Crystal	Symmetry	Functional	Ratio of the best direction's lattice thermal conductivity to the worst's at 600 K by the Boltzmann equation in r2SCAN	Lattice thermal conductivity in its worst direction at 600 K by the Boltzmann equation in r2SCAN [W/(m K)]	Mean width of the phonons, as a share of their frequency, at 600 K by the Boltzmann equation in r2SCAN [%]	Lattice thermal conductivity in its best direction at 600 K by the Boltzmann equation in r2SCAN [W/(m K)]	Free path beyond which half of the heat is carried at 600 K by the Boltzmann equation in r2SCAN [nm]	Mean lattice thermal conductivity with one isotope of each element at 600 K by the Boltzmann equation in r2SCAN [W/(m K)]
rhombohedral LaAlO3	R-3c	r2SCAN meta-GGA	1.18	5.17	4.6	6.11	1.7	5.49